Computed values

compound & space group & system & theory & remark & result \\
\hline
tetragonal ordered GaSb$_{0.5}$As$_{0.5}$ & I-42d & H interstitial defect (H$_\text{i}$) & r2SCAN+rVV10 with HSE06 band edges & - & zero-phonon line (ZPL) for hole capture at q = 0 0.88 eV; E$_{rel}$ (h⁺ capture at q = 0) 0.33 eV; average vibrational quantum for hole capture by a center of charge 0 124 meV; crossing-point barrier for nonradiative multiphonon hole capture by the center in charge state 0 0.23 eV; luminescence peak if a centre of charge 0 captures a hole radiatively 0.55 eV; emission FWHM at 300 K for hole capture in charge state 0 0.48 eV \\
triclinic C$_{14}$H$_{13}$AgBF$_{4}$N$_{5}$ & P-1 & (010) face, H (out of HF) termination above F, F (out of HF) and H & r2SCAN+rVV10 & - & computed forbidden gap width at the crystal surface 2.14 eV \\
monoclinic LaBiO$_{4}$ & C2/c & - & r2SCAN & - & E$_{form}$ -2.2 eV per atom \\
rhombohedral Cs$_{4}$Hg$_{4}$Tl$_{4}$BiSb$_{3}$ & R3m & - & PBEsol & doubtful: the cell's symmetry or starting geometry may have kept it from a lower structure & E$_{form}$ -0.2 eV per atom \\
Ni11Ge2Te4 & P4mm & - & r2SCAN+rVV10 & - & minimum nickel–germanium bond distance d$_{min}$ 2.46 Å; d$_{NN}$(Ni–Ni) 2.46 Å; minimum nickel–tellurium bond distance d$_{min}$ 2.47 Å \\
Pb(SH)2 & Pm & - & r2SCAN & - & electron effective mass along b 0.18 m_e; electron effective mass along [100] 0.21 m_e; electron effective mass perpendicular to the ab plane 0.76 m_e \\
monoclinic SrLa$_{5}$Sb$_{6}$ & C2/m & - & r2SCAN+rVV10 & - & avg. Bader vol. (Sr) 20.6 Å3; avg. Bader vol. (La) 24.6 Å3; avg. Bader vol. (Sb) 46.5 Å3 \\
monoclinic Ca$_{3}$Al$_{2}$N$_{4}$ & C2/m & - & r2SCAN & - & electron effective mass 0.40 m_e \\
cubic IrGa$_{2}$ & Fm-3m & - & PBEsol & - & electron-phonon resistivity at 300 K 13 μΩ cm \\
ZnNiSnO(PO4)2 & Pnma & - & r2SCAN+U & - & electron effective mass along b 0.39 m_e; electron effective mass along [100] 0.50 m_e; effective mass of electrons along the crystallographic c axis 0.55 m_e \\
orthorhombic SrCuO$_{2}$ & - & uniaxial strain ε = -1.2% along [001] & HSE06 & - & mean density of states in a window of roughly ±0.2 eV centred on E$_{F}$ 0.107 states/eV per atom \\
tetragonal LaY$_{5}$Cu$_{4}$ & P4/mmm & (110) face & r2SCAN & - & workfunction 3.1 eV \\
monoclinic Li$_{2}$In$_{2}$SiS$_{6}$ & Cc & - & BLYP & - & E$_{form}$ -0.9 eV per atom \\
hexagonal GdCuO$_{2}$ & P6$_{3}$/mmc & - & r2SCAN shifted to the HSE06 gap & - & ordinary-ray index of refraction at a wavelength of 589 nm 2.24; refractive index along the c axis at 589 nm 2.07 \\
cubic ZnO$_{2}$ & - & H interstitial defect (H$_\text{i}$) & r2SCAN with HSE06 band edges & - & ZPL (e⁻ capture at q = 0) 3.34 eV; E$_{rel}$ (e⁻ capture at q = 0) 0.92 eV; average phonon energy ⟨ħω⟩ for electron trapping at a defect of charge 0 46 meV; Huang–Rhys factor S (lower bound, electron capture, q = 0) 20.1; classical ΔE$_{b}$ for nonradiative electron capture at charge 0 1.58 eV; photoluminescence peak energy for radiative recombination of a conduction-band electron with the defect in charge state 0 2.42 eV \\
trigonal Ca$_{2}$CdO$_{3}$ & P-3m1 & - & GW (G0W0@r2SCAN) & - & computed direct band gap 4.460 eV \\
α-CaAlF$_{5}$ & - & - & r2SCAN & - & rigidity modulus 40 GPa; modulus of elasticity in tension 105 GPa \\
orthorhombic FeRhAu & Cmcm & - & r2SCAN & - & optical dielectric constant (real part, 633 nm) -5.1; Im(ε) at 633 nm 24 \\
orthorhombic Na$_{3}$TlAt$_{4}$ & Cmmm & - & r2SCAN + SOC & - & spin-splitting energy ΔE (VB) 0.00 meV; k-linear spin-splitting coefficient of the valence band 0.00 eV Å; conduction-band spin splitting 0.00 meV; conduction-band spin-splitting coefficient α 0.00 eV Å \\
monoclinic BaGa$_{4}$Se$_{7}$ & Pc & (010) face, half a layer of Se termination above BaGaSe & r2SCAN+rVV10 & - & specific surface energy 0.6 J/m2 \\
Sn3Br5Cl & Cmmm & - & r2SCAN+rVV10 & - & average net Bader charge per Sn atom 1.24 e; average net Bader charge per Br atom -0.61 e; average net Bader charge per Cl atom -0.69 e \\
rock-salt NiO & - & - & r2SCAN+U & - & μ_0M_s 0.00 T; energy of the lowest non-ferromagnetic order relative to the ferromagnetic state -110 meV per magnetic atom \\
interface of β-AlGaO$_{3}$ with β-Al$_{1.5}$In$_{0.25}$Ga$_{0.25}$O$_{3}$, strained to β-Ga$_{2}$O$_{3}$ (−201) & - & - & a dielectric-dependent hybrid + SOC & - & CBM of β-Al$_{1.5}$In$_{0.25}$Ga$_{0.25}$O$_{3}$ relative to β-AlGaO$_{3}$ 0.199 eV; computed energy gap of β-AlGaO$_{3}$ 6.054 eV; computed energy gap of β-Al$_{1.5}$In$_{0.25}$Ga$_{0.25}$O$_{3}$ 6.254 eV \\
Tl2GaF5 & Cmcm & - & r2SCAN & - & energy above the convex hull 12 meV/atom; atomization energy per atom 3.88 eV per atom; density ρ 6.30 g/cm³; formation energy with SOC -2.405 eV per atom \\
chalcopyrite ZnGeP$_{2}$ & - & H interstitial defect (H$_\text{i}$), under the most favorable growth conditions for the defect & r2SCAN with HSE06 band edges & - & E$_{f}$(q = +1, E$_{F}$ = E$_{VBM}$) 0.90 eV; E$_{f}$(q = 0, E$_{F}$ = E$_{VBM}$) 2.48 eV; E$_{f}$(q = -1, E$_{F}$ = E$_{VBM}$) 3.40 eV \\
MgLa2 & P4/mmm & - & PBEsol & - & mean atomic volume 31 Å³/atom \\
orthorhombic LiMnPO$_{4}$ & Cmcm & - & r2SCAN+U & - & minimum phosphorus–oxygen bond distance d$_{min}$ 1.53 Å; minimum lithium–oxygen bond distance d$_{min}$ 1.98 Å; minimum manganese–oxygen bond distance d$_{min}$ 2.13 Å \\
orthorhombic Zr$_{3}$TaC$_{4}$ & Cmmm & - & r2SCAN & - & elastic stiffness C44 187 GPa; elastic stiffness C55 211 GPa; elastic stiffness C66 188 GPa \\
tetragonal K$_{2}$MgCl$_{4}$ & I4/mmm & - & r2SCAN+rVV10 & - & E$_{form}$ -2.3 eV per atom \\
tetragonal Ba$_{5}$Sm$_{8}$Mn$_{4}$O$_{21}$ & I4/m & - & r2SCAN+U & - & elastic stiffness C16 5.0 GPa \\
tetragonal ordered CdSn$_{0.5}$Ge$_{0.5}$P$_{2}$ & I-4 & - & OFR2 & - & E$_{form}$ -0.1 eV per atom \\
tetragonal BaAc$_{2}$ZnO$_{5}$ & I4/mcm & - & r2SCAN & - & V$_{zz}$(Ba) -5.58 ×10²¹ V/m²; Ba quadrupolar asymmetry parameter η$_{Q}$ 0.00; size of the Ba NMR quadrupolar coupling C$_{Q}$ 31.8 MHz; maximum barium nuclear quadrupole resonance (NQR) frequency 15.9 MHz; V$_{zz}$(Zn) -4.71 ×10²¹ V/m²; Zn quadrupolar asymmetry parameter η$_{Q}$ 0.00 \\